DFT results

RbAgHfF6 [#149]
functional: optB88-vdW
unit cell volume: 174.3 Å³
number of atoms in the cell: 9

RbKZn2P2 [#164]
functional: GGA-PBEsol
conventional cell volume: 147.4 Å³
number of atoms in the cell: 6
volume per atom: 24.57 Å³

PdNiGe [#129]
functional: r²SCAN
conventional cell volume (6 atoms): 80.96 Å³

SrLaAg2P2 [#164]
functional: SOGGA
unit-cell volume: 131.2 Å³
number of atoms in the cell: 6
volume per atom: 21.86 Å³

BaPtS [P63/mmc]
functional: r²SCAN
volume of the conventional unit cell: 142.2 Å³
number of formula units Z: 2

Pd3RuSi8 [#221]
functional: GGA-PBEsol
volume of the unit cell (Z = 1): 184.9 Å³

AlCrO3 [#161]
functional: r²SCAN
cell volume (hexagonal axes, 30 atoms): 273.6 Å³

MgLa2Co2 [#127]
functional: PET-OMat-S (machine-learned potential)
unit cell volume (Z = 2): 225.1 Å³

TiTaIr2 [#6]
functional: DFT-LDA
cell volume: 60.21 Å³
number of formula units Z: 1

Ca3Ga2P4 [C2/c]
functional: r²SCAN+SOC
unit cell volume: 802.1 Å³
number of formula units Z: 4

cubic double perovskite Ba2MgWO6
functional: DFT-LDA
volume of the conventional unit cell: 512.0 Å³
number of formula units Z: 4

CuInSbSe4 [#74]
functional: r²SCAN+D4
unit cell volume (28 atoms): 681.1 Å³

Ni2PdAl2 [#127]
functional: r²SCAN
cell volume V: 126.0 Å³
number of atoms in the cell: 10

SrAg2In [#216]
functional: vdW-DF3-opt2
cell volume (16 atoms): 381.1 Å³

V4CrMn [#123]
functional: GGA-PBEsol
unit-cell volume: 72.37 Å³
number of formula units Z: 1

HfSn2Se6 [#12]
functional: MACE-MPA-0+D3(BJ) (machine-learned potential)
volume of the conventional unit cell: 456.1 Å³
number of atoms in the cell: 18
volume per atom: 25.34 Å³